Hf6MnRu5 (Immm, no. 71), O interstitial defect (O_i)
functional: r2SCAN meta-GGA
binding energy for single-O insertion: 3.33 eV
excess volume of the cell with one added O atom over the pristine cell: 5.6 Å³
net spin moment change of the simulation cell after inserting one oxygen atom: 0.00 Bohr magnetons